gallium aluminum nitride (GaAl3N4) in Pm, v_Ga, in the growth that favours it most by r2SCAN with HSE06 band edges (remark: further charges may be stable) => midgap formation energy 6.71 eV
Sr2GaSbO6 in I4/m, Si_Sb, in the growth that favours it most by r2SCAN with HSE06 band edges (remark: further charges may be stable) => midgap formation energy 2.94 eV
CuPdSbS3 in P212121, interstitial Sb, in the growth that favours it most by r2SCAN with HSE06 band edges (remark: further charges may be stable) => midgap formation energy 2.58 eV
defect chalcopyrite ZnGa2Te4 in I-4, Nd on Zn's site, in the growth that favours it most by r2SCAN+rVV10 with HSE06 band edges => midgap formation energy 2.04 eV
Zn2Sn2As3P in C2, O on P's site, in the growth that favours it most by r2SCAN+rVV10 with HSE06 band edges (remark: further charges may be stable) => midgap formation energy 2.04 eV
Li2Pt(IO3)6 in P3, Pt_i, in equilibrium with the phases into which the crystal would decompose by r2SCAN with HSE06 band edges (remark: further charges may be stable) => midgap formation energy 3.73 eV
barium fluorotitanate in R-3m, F_i, in the growth that favours it most by r2SCAN with HSE06 band edges => midgap formation energy 1.46 eV
ilmenite-type zinc metagermanate, N_O, in the growth that favours it most by r2SCAN with HSE06 band edges => midgap formation energy 2.91 eV
Cu2SiTe3 in Cc, N_Te, site 4a at 0.38 0.08 0.13, in the growth that favours it most by r2SCAN+rVV10 with HSE06 band edges => midgap formation energy 2.72 eV
Ga2SiS in I-42d, N_Si, in the growth that favours it most by r2SCAN with HSE06 band edges => midgap formation energy 2.56 eV
yttrium zinc nitride (YZn3N3) in P6_3/mmc, Li_Zn, site 4f at 1/3 2/3 0.63, in equilibrium with the phases into which the crystal would decompose by r2SCAN with HSE06 band edges => midgap formation energy 0.31 eV
Na5Pr4Si4O16F in I-4, v_Na, site 2a at 0 0 0, in the growth that favours it most by r2SCAN with HSE06 band edges (remark: further charges may be stable) => midgap formation energy -0.02 eV
nickel scandium oxide (Ni2Sc2O7) in Fd-3m, Ni_Sc, in equilibrium with the phases into which the crystal would decompose by r2SCAN with HSE06 band edges => midgap formation energy 1.25 eV
Rb2Li2SiO4 in P-1, v_O, site 2i at 0.23 0.21 0.9, in the growth that favours it most by r2SCAN with HSE06 band edges (remark: further charges may be stable) => midgap formation energy 0.90 eV
Mg3Al2Si3O12 in Ia-3d, Ce on Mg's site, in the growth that favours it most by r2SCAN with HSE06 band edges => midgap formation energy 0.58 eV
SrCa(CO3)2 in Pmc21, Ca vacancy, in the growth that favours it most by r2SCAN with HSE06 band edges (remark: further charges may be stable) => midgap formation energy -0.64 eV